Q: What does PBE give for B3 BeS?
A: The cell volume V is 116.7 Å³ and the number of atoms in the cell is 8.

Q: What does r2SCAN+D3(BJ)-ATM give for Ba₂BiNa₂Sb in P-4m2?
A: The volume of the unit cell is 499.5 Å³ and the number of atoms in the cell is 12.

Q: What does MACE-MPA-0 (machine-learned potential) give for Hf2N2O in C2/c?
A: The cell volume is 251.9 Å³ and the number of atoms in the cell is 20.

Q: What does PET-OMat-S (machine-learned potential) give for AlN₄Sc₂Y in Cm?
A: The unit-cell volume is 573.7 Å³, the number of formula units Z is 6 and the volume per atom is 11.95 Å³.

Task: estimate the r²SCAN result for PbHgS2 in P3m1.
Answer: unit-cell volume 107.7 Å³, number of formula units Z 1 and volume per atom 26.91 Å³

Q: What does PET-OMAD-S (machine-learned potential) give for CN₃NbTa₃ in Pm?
A: The unit cell volume (8 atoms) is 86.31 Å³.

Task: estimate the r²SCAN result for As₂Ga₅PSb₂ in R3m.
Answer: unit-cell volume (hexagonal axes) 738.9 Å³, number of formula units Z 3 and volume per atom 24.63 Å³

Task: estimate the r²SCAN result for Hg₂N₈Nb₉ in R3m.
Answer: conventional cell volume (hexagonal axes) 700.0 Å³ and number of atoms in the cell 57

Q: What does PBE+U give for Cd₁₂EuNa₁₀ in I-43m?
A: The unit cell volume (Z = 2) is 1434 Å³.

Task: estimate the r²SCAN result for Al₂C₄Hf₃Nb₃ in P3m1.
Answer: unit cell volume (12 atoms) 171.4 Å³ and volume per atom 14.28 Å³

Q: What does PBE+U give for AlEu₂Si in C2/c?
A: The unit cell volume is 881.9 Å³, the number of atoms in the cell is 32 and the volume per atom is 27.56 Å³.

Q: What does r²SCAN give for In₂LuNi in Cmcm?
A: The unit cell volume (Z = 4) is 317.5 Å³ and the volume per atom is 19.84 Å³.

Q: What does PET-OMAD-S (machine-learned potential) give for GaSb?
A: The conventional cell volume is 228.0 Å³ and the number of atoms in the cell is 8.

Q: What does PET-OMat-S (machine-learned potential) give for Al₂Cu₂IrPtTi₂ in P-4m2?
A: The unit cell volume (Z = 1) is 114.9 Å³.

Task: estimate the r2SCAN+rVV10 result for AlLiNa₂P₂ in Cmce.
Answer: cell volume 890.9 Å³ and number of formula units Z 8

Task: estimate the PBEsol result for A15 GeV₃.
Answer: unit cell volume 104.2 Å³ and number of formula units Z 2